Within r²SCAN+SOC, Pd4AuCuSn4 (Pm) is found to have a density of states N(E) averaged over approximately EF ± 0.2 eV of 0.323 states/eV per atom.
MgScGe2 (P4/mmm) was studied in MS-B86bl, where its density of states N(E) averaged over approximately EF ± 0.2 eV equals 0.452 states/eV per atom.
The (11-20) face of Nb3WCN3 (P3m1) (4.4 Å film) was studied in DFT-HSE06, where its density of states N(E) averaged over approximately EF ± 0.2 eV equals 0.501 states/eV per atom.
Within PBEsol+SOC, LaRhSi2 (R-3m) is found to have a density of states N(E) averaged over approximately EF ± 0.2 eV of 0.425 states/eV per atom and a mean Fermi velocity ⟨vF⟩ of 4.276 10⁵ m/s.
Ir3Co4 (Imm2) was studied in DFT-r2SCAN (remark: not the ground state), where its density of states N(E) averaged over approximately EF ± 0.2 eV equals 1.030 states/eV per atom, its spin polarisation in the vicinity of the Fermi level equals -37.21 % and its maximum site-projected spin moment equals 2.064 Bohr magnetons.
Within DFT-r2SCAN, Mg2AuCu (P4/mmm) (on the lattice of Mg2AuAg) is found to have a density of states N(E) averaged over approximately EF ± 0.2 eV of 0.289 states/eV per atom, a mean Fermi velocity ⟨vF⟩ of 11.57 10⁵ m/s, a Drude plasma energy ħω_p averaged over directions of 8.137 eV, an intraband plasma frequency ωp (E ∥ ab) of 8.173 eV, a c-axis unscreened plasma energy of 8.066 eV and a ρ × λ (directional average) of 9.474 10⁻¹⁶ Ω m².
Within DFT (LDA), ZrRhPtAu (Pmmm) is found to have a density of states N(E) averaged over approximately EF ± 0.2 eV of 0.123 states/eV per atom.
Ti5Cu (Cmmm) was studied in r²SCAN+rVV10, where its density of states N(E) averaged over approximately EF ± 0.2 eV equals 1.384 states/eV per atom.
TaTi2N3 (Amm2) was studied in DFT-r2SCAN, where its density of states N(E) averaged over approximately EF ± 0.2 eV equals 0.672 states/eV per atom, its Drude plasma energy ħω_p averaged over directions equals 3.609 eV and its ρ × λ (directional average) equals 11.37 10⁻¹⁶ Ω m².
Within DFT-PBEsol, WNbCSn (P-6m2) is found to have a density of states N(E) averaged over approximately EF ± 0.2 eV of 0.650 states/eV per atom, a shear modulus (VRH average) of 66.07 GPa, an isotropic Young's modulus in the Voigt–Reuss–Hill (VRH) scheme of 177.8 GPa, a C11 of 279.8 GPa, a C12 of 142.9 GPa and a C13 of 147.3 GPa.
Within optB88-vdW, BaPdBi2 (Cmcm) is found to have a density of states N(E) averaged over approximately EF ± 0.2 eV of 0.329 states/eV per atom.
Within DFT-HSE06, the (010) surface of ScZrGa4 (Imm2) (13.1 Å film) is found to have a density of states N(E) averaged over approximately EF ± 0.2 eV of 0.408 states/eV per atom.